Within r²SCAN, VCrSb₄ (space group P4/nbm) is found to have a unit cell volume (12 atoms) of 255.5 Å³. Au₃Ag₂ (space group C2/m) was studied in HSE, where its unit cell volume equals 175.8 Å³ and its number of atoms in the cell equals 10.